Calculated properties

Within PET-OMat-S (machine-learned potential), ZnSiP2 in Aem2, #39 is found to have a cell volume V (32 atoms) of 621.1 Å³.
Within DFT-r2SCAN, AcIr2Si2 in P21/c is found to have a cell volume V of 400.4 Å³ and a number of formula units Z of 4.
Within DFT-r2SCAN, MnBa3O4 in Fm-3m, #225 is found to have a cell volume V of 1219 Å³ and a number of atoms in the cell of 64.
Within MEAM (force field), SiC3 in Fmm2, #42 (remark: doubtful: it relaxed to a cell whose proportions differ from the given one's by over 8%) is found to have a cell volume V of 123.4 Å³, a number of formula units Z of 4 and a volume per atom of 7.710 Å³.
Bi2Ca2Ba in P-3m1, #164 was studied in PET-OMAD-S (machine-learned potential), where its cell volume V (5 atoms) equals 196.6 Å³ and its volume per atom equals 39.33 Å³.
wurtzite MgTe was studied in DFT-PBEsol, where its cell volume V equals 133.7 Å³, its number of formula units Z equals 2 and its volume per atom equals 33.41 Å³.
Within DFT (LDA), ZrWN in P3m1 is found to have a cell volume V (3 atoms) of 40.55 Å³ and a volume per atom of 13.52 Å³.
GaCuV2 in P2_1/m, #11 was studied in DFT-PBEsol, where its cell volume V (Z = 2) equals 103.7 Å³ and its volume per atom equals 12.96 Å³.
Within DFT-r2SCAN, Nb3W2Mo4 in P-3m1 is found to have a cell volume V of 147.2 Å³, a number of atoms in the cell of 9 and a volume per atom of 16.35 Å³.
Hf3SSe5 in R3, #146 was studied in PET-OMat-S+D3(BJ) (machine-learned potential), where its cell volume V (hexagonal axes, Z = 3) equals 644.8 Å³.
Within DFT-r2SCAN, wurtzite-kesterite ZnAg2SiS4 is found to have a cell volume V (Z = 2) of 333.6 Å³.
olivine MnMgGeO4 was studied in r2SCAN+U, where its cell volume V (Z = 4) equals 325.6 Å³.